Calculated properties

At the r²SCAN level, AmHfB2O6 (R-3c, rhombohedral) shows a volume of the conventional unit cell (hexagonal axes) of 730.8 Å³ and a number of formula units Z of 6.
At the EAM (force field) level, Ag7Co3 (C2/m, monoclinic) shows a cell volume (Z = 2) of 307.2 Å³.
At the r²SCAN level, NaSr3RuO6 (R-3c) shows a conventional cell volume (hexagonal axes, 66 atoms) of 924.7 Å³ and a volume per atom of 14.01 Å³.
According to r2SCAN+rVV10, BiZr2O2 (I4/mmm) has a volume of the conventional unit cell (Z = 2) of 161.3 Å³ and a volume per atom of 16.13 Å³.
According to GGA-PBEsol, BeSiN2 (P-6m2, hexagonal) has a cell volume of 37.76 Å³, a number of formula units Z of 1 and a volume per atom of 9.441 Å³.
At the BEEF-vdW level, SnPdNi2 (P6_3/mmc, hexagonal) shows a cell volume V (Z = 2) of 121.4 Å³.
According to r2SCAN+rVV10, Ag5Sb (Cmmm, orthorhombic) has a unit cell volume of 219.1 Å³, a number of formula units Z of 2 and a volume per atom of 18.26 Å³.
According to rev-vdW-DF2, HfSTe (C2/m, monoclinic) has a conventional cell volume (Z = 4) of 319.2 Å³.
According to BLYP, VRu2Si (Fm-3m, cubic) has a unit cell volume (Z = 4) of 217.9 Å³ and a volume per atom of 13.62 Å³.
At the HSE level, CsCl-type AlIr shows a conventional cell volume (2 atoms) of 26.56 Å³.
According to optB86b-vdW, HfZrO4 (P-4m2) has a volume of the conventional unit cell of 66.82 Å³ and a number of atoms in the cell of 6.
According to optB88-vdW, MgNiRuZr (F-43m, cubic) has a unit cell volume of 251.5 Å³ and a number of atoms in the cell of 16.
At the GGA-PBEsol level, Nb2N (P63/mmc) shows a conventional cell volume of 79.72 Å³, a number of formula units Z of 2 and a volume per atom of 13.29 Å³.
According to r2SCAN+rVV10, CaBi3O6 (R-3) has a volume of the unit cell (hexagonal axes) of 946.8 Å³, a number of atoms in the cell of 60 and a volume per atom of 15.78 Å³.
According to r²SCAN, delafossite AgInO2 (R-3m) has a volume of the unit cell (hexagonal axes, Z = 3) of 177.0 Å³.
At the HSEsol level, Zr3Ca4BaRb6O14 (C2, monoclinic) shows a conventional cell volume of 878.6 Å³ and a number of formula units Z of 2.
According to GGA-PBEsol, Ga2Zn3La2 (C2/m, monoclinic) has a volume of the conventional unit cell of 289.6 Å³ and a number of formula units Z of 2.
At the r2SCAN+rVV10 level, MgTe (Cmcm) shows a unit cell volume of 294.0 Å³ and a number of atoms in the cell of 8.
According to r²SCAN, SrCaFeF6 (Imm2) has a unit cell volume of 240.1 Å³, a number of formula units Z of 2 and a volume per atom of 13.34 Å³.
According to HSE, Sc4CSe3 (Cmmm) has a unit cell volume (16 atoms) of 293.1 Å³ and a volume per atom of 18.32 Å³.
At the r2SCAN+rVV10 level, MoHf2Se6 (C2/m, monoclinic) shows a unit cell volume (Z = 2) of 443.6 Å³.
At the PET-OMAD-S (machine-learned potential) level, PbCuAg2 (Pmn2_1, orthorhombic) shows a volume of the unit cell (8 atoms) of 145.4 Å³ and a volume per atom of 18.18 Å³.
At the r²SCAN level, RhO2H (R3m, rhombohedral) shows a cell volume V (hexagonal axes, Z = 3) of 111.5 Å³.
At the GGA-PBEsol level, NbHfSi (Ima2, orthorhombic) shows a unit cell volume (Z = 4) of 203.7 Å³.
According to HSE, GaZnCoCu (F-43m, cubic) has a unit cell volume (Z = 4) of 209.9 Å³.
According to GGA-PBEsol, Li3P (Pm-3n, cubic) (remark: doubtful) has a cell volume (Z = 2) of 105.0 Å³ and a volume per atom of 13.13 Å³.
According to r²SCAN, cubic perovskite TaRbO3 has a volume of the unit cell (5 atoms) of 65.75 Å³ and a volume per atom of 13.15 Å³.
According to PET-MAD-S 1.6 (machine-learned potential), AgSc5S8 (F-43m, cubic) has a conventional cell volume (Z = 4) of 1237 Å³ and a volume per atom of 22.09 Å³.
At the r²SCAN level, TiCaC (P4/nmm, tetragonal) shows a cell volume V of 120.1 Å³ and a number of atoms in the cell of 6.
At the PET-OMAD-S (machine-learned potential) level, Rb4Br3I (Cmmm, orthorhombic) shows a cell volume of 674.7 Å³ and a number of formula units Z of 2.
According to r²SCAN, BaBeO2 (Fmmm) has a cell volume (32 atoms) of 512.3 Å³.
According to GGA-PBEsol, ZnMgSe2 (P-4m2, tetragonal) has a cell volume (4 atoms) of 96.95 Å³.